Computed values

PBE predicts that In₄Co₂Sc₅ in Pbam has a conventional cell volume of 439.1 Å³, a number of atoms in the cell of 22 and a volume per atom of 19.96 Å³.

MACE-MPA-0 (machine-learned potential) predicts that CrFePd5Pt in Amm2 has a conventional cell volume of 239.8 Å³ and a number of atoms in the cell of 16.